First-principles data

TiMnAs (space group Pnma)
functional: DFT (r2SCAN)
largest local moment: 2.83 Bohr magnetons
saturation magnetisation μ_0M_s: 0.55 T
modulus of the electron spin polarization P(EF): 49 %
magnetic energy difference ΔE = E_other − EFM (lowest-energy other order): 59 meV per magnetic atom

Mn2PtAl (space group Cmcm)
functional: DFT (r2SCAN)
largest local moment: 3.72 Bohr magnetons
saturation magnetisation μ_0M_s: 0.00 T
modulus of the electron spin polarization P(EF): 0.00 %
magnetic energy difference ΔE = E_other − EFM (lowest-energy other order): -106 meV per magnetic atom

SmBiV2W2O12 (space group Pc)
functional: r²SCAN+U
remark: 4f moments left out
largest local moment: 1.48 Bohr magnetons
saturation magnetisation μ_0M_s: 0.21 T
magnetic energy difference ΔE = E_other − EFM (lowest-energy other order): 2 meV per magnetic atom

GdMg7Hg24SbTe31 (space group R3m)
functional: r²SCAN+rVV10
remark: the magnetic order is undecided
largest local moment: 7.02 Bohr magnetons
saturation magnetisation μ_0M_s: 0.04 T
magnetic energy difference ΔE = E_other − EFM (lowest-energy other order): 0.0 meV per magnetic atom

Mn2P5O16 (space group P2/c)
functional: DFT (r2SCAN)
remark: the magnetic order is undecided
largest local moment: 2.90 Bohr magnetons
saturation magnetisation μ_0M_s: 0.00 T
magnetic energy difference ΔE = E_other − EFM (lowest-energy other order): 0.0 meV per magnetic atom

BaCuB2O5 (space group C2)
functional: DFT (r2SCAN)
remark: the magnetic order is undecided
largest local moment: 0.67 Bohr magnetons
saturation magnetisation μ_0M_s: 0.10 T
magnetic energy difference ΔE = E_other − EFM (lowest-energy other order): 0.0 meV per magnetic atom

Fe5Al2Ge (space group I4/mmm)
functional: DFT (r2SCAN)
largest local moment: 2.66 Bohr magnetons
saturation magnetisation μ_0M_s: 0.00 T
modulus of the electron spin polarization P(EF): 0.00 %
magnetic energy difference ΔE = E_other − EFM (lowest-energy other order): -32 meV per magnetic atom

V2Mn3Al (space group P-3m1)
functional: DFT (r2SCAN)
largest local moment: 3.02 Bohr magnetons
saturation magnetisation μ_0M_s: 0.59 T
modulus of the electron spin polarization P(EF): 58 %

WAl2As4 (space group Cm)
functional: r²SCAN+rVV10
largest local moment: 0.15 Bohr magnetons
saturation magnetisation μ_0M_s: 0.00 T
modulus of the electron spin polarization P(EF): 10 %
magnetic energy difference ΔE = E_other − EFM (lowest-energy other order): 5 meV per magnetic atom

Ru2O5 (space group C2221)
functional: r²SCAN+rVV10
largest local moment: 0.94 Bohr magnetons
saturation magnetisation μ_0M_s: 0.00 T
modulus of the electron spin polarization P(EF): 0.00 %

tetragonal dimanganese boride (space group I4/mcm)
functional: DFT (r2SCAN)
largest local moment: 2.62 Bohr magnetons
saturation magnetisation μ_0M_s: 0.03 T
modulus of the electron spin polarization P(EF): 39 %
magnetic energy difference ΔE = E_other − EFM (lowest-energy other order): -277 meV per magnetic atom

Fe2CoPdPt4 (space group P4mm)
functional: DFT (r2SCAN)
remark: the magnetic order is undecided
largest local moment: 3.30 Bohr magnetons
saturation magnetisation μ_0M_s: 1.05 T
modulus of the electron spin polarization P(EF): 54 %
magnetic energy difference ΔE = E_other − EFM (lowest-energy other order): 3 meV per magnetic atom

Ti2SbTe (space group P-6m2)
functional: r²SCAN+rVV10
remark: the magnetic order is undecided
largest local moment: 0.95 Bohr magnetons
saturation magnetisation μ_0M_s: 0.00 T
modulus of the electron spin polarization P(EF): 0.00 %
magnetic energy difference ΔE = E_other − EFM (lowest-energy other order): -2 meV per magnetic atom

molybdenum tetrafluoride (space group C2/c)
functional: r²SCAN+U+rVV10
largest local moment: 0.98 Bohr magnetons
saturation magnetisation μ_0M_s: 0.00 T
magnetic energy difference ΔE = E_other − EFM (lowest-energy other order): -11 meV per magnetic atom

Cu3SiO4 (space group I-42m)
functional: r²SCAN+U
largest local moment: 0.55 Bohr magnetons
saturation magnetisation μ_0M_s: 0.00 T
magnetic energy difference ΔE = E_other − EFM (lowest-energy other order): -4 meV per magnetic atom

Sr18Co12O35 (space group P1)
functional: r²SCAN+U
remark: the magnetic order is undecided
largest local moment: 2.79 Bohr magnetons
saturation magnetisation μ_0M_s: 0.00 T
magnetic energy difference ΔE = E_other − EFM (lowest-energy other order): -131 meV per magnetic atom

PdAl8Si7O28 (space group P1)
functional: DFT (r2SCAN)
largest local moment: 1.50 Bohr magnetons
saturation magnetisation μ_0M_s: 0.10 T

TiNb2Al (space group Fm-3m)
functional: DFT (r2SCAN)
largest local moment: 0.90 Bohr magnetons
saturation magnetisation μ_0M_s: 0.29 T
modulus of the electron spin polarization P(EF): 18 %
magnetic energy difference ΔE = E_other − EFM (lowest-energy other order): 20 meV per magnetic atom

BiCoMnO5 (space group Pbam)
functional: r²SCAN+U
largest local moment: 2.57 Bohr magnetons
saturation magnetisation μ_0M_s: 0.00 T
magnetic energy difference ΔE = E_other − EFM (lowest-energy other order): -5 meV per magnetic atom

Ag2Ni2Mn3FePd2(PO4)6 (space group C2)
functional: r²SCAN+U
largest local moment: 4.32 Bohr magnetons
saturation magnetisation μ_0M_s: 0.00 T
magnetic energy difference ΔE = E_other − EFM (lowest-energy other order): -2 meV per magnetic atom

TiTaO4 (space group Pc)
functional: r²SCAN+U
largest local moment: 0.68 Bohr magnetons
saturation magnetisation μ_0M_s: 0.00 T
magnetic energy difference ΔE = E_other − EFM (lowest-energy other order): -1.8 meV per magnetic atom

U2SbTe (space group R-3m)
functional: r²SCAN+rVV10
largest local moment: 2.64 Bohr magnetons
saturation magnetisation μ_0M_s: 0.56 T
modulus of the electron spin polarization P(EF): 40 %
magnetic energy difference ΔE = E_other − EFM (lowest-energy other order): 36 meV per magnetic atom

Ti2RuSi (space group F-43m)
functional: DFT (r2SCAN)
largest local moment: 1.16 Bohr magnetons
saturation magnetisation μ_0M_s: 0.41 T
modulus of the electron spin polarization P(EF): 100 %
magnetic energy difference ΔE = E_other − EFM (lowest-energy other order): 138 meV per magnetic atom

AgIrO3 (space group Pmma)
functional: r²SCANh
largest local moment: 0.70 Bohr magnetons
saturation magnetisation μ_0M_s: 0.00 T
magnetic energy difference ΔE = E_other − EFM (lowest-energy other order): -208 meV per magnetic atom